r²SCAN+U predicts that PbZnNiO4 in Imma has a cell volume per atom of 12.1 Å³ per atom.
r²SCAN predicts that Sc<sub>3</sub>Se<sub>2</sub>S in Immm has a cell volume per atom of 19.6 Å³ per atom.
rev-vdW-DF2 gives SnZnS<sub>2</sub> in R3m (under biaxial strain of +0.75% in the (0001) plane) a total energy per atom referenced to zero strain of 0.896 meV/atom and a ⟨σ<sub>∥</sub>⟩ (tension positive) of 0.793 GPa.
r²SCAN+U predicts that NaYMnWO6 in P21 has an electric field gradient (EFG) V<sub>zz</sub> at manganese nuclei of 1.00 ×10²¹ V/m², a η<sub>Q</sub>(Mn) of 0.79, a Mn quadrupolar coupling constant C<sub>Q</sub> (absolute value) of 7.95 MHz, a highest ν<sub>NQR</sub>(Mn) of 2.18 MHz, an electric field gradient (EFG) V<sub>zz</sub> at tungsten nuclei of 6.65 ×10²¹ V/m² and a η<sub>Q</sub>(W) of 0.96.
r²SCAN+rVV10 predicts that C<sub>8</sub>H<sub>6</sub>Br<sub>2</sub>Cl<sub>2</sub>CuN<sub>4</sub> in P2<sub>1</sub>/c has a splitting between the top valence band and the next same-spin band of 0.00 eV.
r²SCAN + SOC predicts that Ba2MgAsP in Cmc21 (remark: The undoped crystal's own electrons and holes change the coefficient by 10 μV/K or more up to 10¹⁸ per cm³ at 900 K, and the second set's often at heavier doping and lower temperature too. Those values hang on the gap, and on giving electrons and holes the same relaxation time. r2SCAN usually makes a gap too narrow. HSE06 gives these bands a gap of 1.37 eV) has a Seebeck coefficient S of the undoped material at 600 K of -303 μV K⁻¹ and a Seebeck coefficient S of the undoped material at 900 K of -269 μV K⁻¹.
PBEsol predicts that MnSe in P6<sub>3</sub>/mmc (udud magnetic order) has a magnetic moment per atom of 0.00 μ_B/atom.
r²SCAN+rVV10 predicts that LaNiSi<sub>2</sub> in R-3m (at the lattice parameters of SrNiSi<sub>2</sub>) has a density of states within about 0.2 eV of the Fermi energy of 0.381 states/eV per atom, a mean Fermi speed of 5.703 10⁵ m/s, a direction-averaged Drude plasma frequency of 4.407 eV, an ω<sub>p</sub> (basal plane) of 4.671 eV, a c-axis Drude plasma frequency of 3.826 eV and a direction-averaged ρλ of 15.51 10⁻¹⁶ Ω m².
r²SCAN+rVV10 gives MgGaAlTe<sub>3</sub>Se in P1 (T = 300 K) a phononic part of the thermal conductivity of 5.4 W/mK, an isotopically pure κ<sub>ph</sub> of 5.6 W/mK, a κ<sub>L</sub> at 100 nm grain size of 2.9 W/mK, a lattice contribution to the thermal diffusivity of 4.2 mm²/s, a volumetric heat capacity at constant volume of 1.28 MJ/(m³ K) and a heat-capacity-weighted anharmonic linewidth-to-frequency ratio in percent of 0.87.
r²SCAN predicts that NaCuRe2O8 in C2/m has a b-axis hole effective mass of 1.2 m₀.
r²SCAN gives NbMnNiIr in Pmmm an interband ε<sub>2</sub> at 3 eV of 24 and an interband ε<sub>2</sub> at 5 eV of 9.8.
r²SCAN + SOC predicts that Cu<sub>2</sub>HfSeS<sub>2</sub> in C2/m (remark: The undoped crystal's own electrons and holes change the coefficient by 10 μV/K or more up to 10¹⁹ per cm³ at 900 K, and the second set's often at heavier doping and lower temperature too. Those values hang on the gap, and on giving electrons and holes the same relaxation time. r2SCAN usually makes a gap too narrow) has a Seebeck coefficient S of the undoped material at 600 K of -179 μV K⁻¹ and a Seebeck coefficient S of the undoped material at 900 K of -181 μV K⁻¹.